Simulation summary

crystal  space group  system  method  remark  result
Ni6GeSi2  P-6  -  SevenNet-l3i5 (machine-learned potential)  doubtful: it relaxed to a cell whose proportions differ from the given one's by over 8%  volume 11.5 Å³/atom
ScBiAg<sub>2</sub>Se<sub>4</sub>  P2/m, #10  -  r2SCAN  -  electrons per atom (filled shells, Se 4p) 4.8; band centre from the valence band top (filled shells, Se 4p) -3.15 eV
AlSr<sub>2</sub>BaO<sub>4</sub>F  I4/mcm, #140  Cd replacing Sr (CdSr), 1 in every 8 substituted  HSE06  -  calculated widest gap near the Fermi level 4.727 eV; calculated gap between filled and empty levels 4.727 eV
ZnRuLa  P2<sub>1</sub>/c, #14  -  r2SCAN  -  absorption of a small sphere in water (400 to 700 nm) 13 μm²/μm³; absorption of a small sphere in water (700 to 1350 nm) 3.8 μm²/μm³
C<sub>36</sub>H<sub>34</sub>O<sub>2</sub>  P-1, #2  -  r2SCAN+rVV10  -  field gradient Vzz (O) 17.0 ×10²¹ V/m²; field gradient's asymmetry (O) 0.71; quadrupole coupling size (O) 10.6 MHz; highest NQR line (O) 2.93 MHz
CaMg4O2(AsO4)2  P-1  no spin  r2SCAN+U  -  formation energy -2.43 eV/atom
In<sub>2</sub>SiTe<sub>6</sub>  C2/c, #15  holes  r2SCAN+SOC  The undoped crystal's own electrons and holes change the coefficient by 10 μV/K or more up to 10¹⁹ per cm³ at 900 K, and the second set's often at heavier doping and lower temperature too. Those values, of which some even have their sign reversed, hang on the gap, and on giving electrons and holes the same relaxation time. r2SCAN usually makes a gap too narrow. HSE06 gives these bands a gap of 1.22 eV  Seebeck coefficient at 300 K (doping 1e+18 per cm³) 604 μV/K; Seebeck coefficient at 300 K (doping 1e+19 per cm³) 407 μV/K; Seebeck coefficient at 300 K (doping 1e+20 per cm³) 219 μV/K; Seebeck coefficient at 300 K (doping 1e+21 per cm³) 65 μV/K
Sb<sub>2</sub>Te<sub>3</sub> (antimony telluride)  P-3m1, #164  -  r2SCAN+rVV10 and r2SCAN  -  hole Frohlich coupling 0.270; hole polaron binding 4.4 meV; hole polaron mass 0.18 m_e; mean longitudinal polar phonon 16 meV
Cm<sub>2</sub>SeF<sub>4</sub>  R-3m, #166  -  r2SCAN  -  largest spin moment within a sphere 6.46 μB
1L-WSi<sub>2</sub>N<sub>4</sub>/1L-MgAl<sub>2</sub>S<sub>4</sub>  -  -  r2SCAN+rVV10 with HSE06 band edges  this method failed a lab check: barrier for holes  hole barrier from the lower sheet into the upper -0.223 eV
CuCd(AsO4)(OH)  Pnma  -  r2SCAN+U  -  energy above hull 0.0 meV/atom; density 5.58 g/cm³
FeSbO2F2  C2/c  -  r2SCAN+U and PBEsol+U  -  electronic permittivity 5.47; ionic permittivity 14.0; refractive index 2.34; birefringence 0.572; reflectance below the gap 0.161; electronic polarisability 11.4 Å³ per formula unit
VK<sub>2</sub>Br<sub>2</sub>Cl<sub>4</sub>  I4/m, #87  -  r2SCAN+U+rVV10  -  hole mass (in the ab plane) 3.8 m_e; hole mass (along c) 2.4 m_e
Nb<sub>2</sub>LaCsO<sub>7</sub>  P4/mmm, #123  holes  HSE06+SOC  -  Seebeck coefficient at 300 K (doping 1e+18 per cm³) 685 μV/K; Seebeck coefficient at 300 K (doping 1e+19 per cm³) 487 μV/K; Seebeck coefficient at 300 K (doping 1e+20 per cm³) 290 μV/K; Seebeck coefficient at 300 K (doping 1e+21 per cm³) 108 μV/K
GaZnCu<sub>2</sub>Te<sub>4</sub>  I-4, #82  -0.5% strain applied along the [100] axis  SevenNet-l3i5 (machine-learned potential)  -  energy relative to the unstrained cell 0.102 meV/atom; uniaxial stress, positive in tension -0.231 GPa
cubic perovskite MoBaO<sub>3</sub>  -  double counting: following, bands: pbesol, kelvin: 600  PBEsol+DMFT at 600 K  -  magnetic ions' share of the states at the poorer edge of the gap by DMFT, taken as 0 if there is no gap or a wide band sets it 0.00 %